crystal	space group	case	theory	result
TaNbC	P2$_1$/m, monoclinic	-	DFT (r2SCAN)	electrical resistivity at 300 K 18.1 μΩ·cm
BiTlS$_2$	R$\bar{3}$m, rhombohedral	temperature: 600, bands: hse06, carriers: electrons, doping: 19	phonons at Γ and the response to a field (r2SCAN+rVV10)	static relative permittivity supplied to AMSET 85.1; effective phonon energy for polar optical scattering 26 meV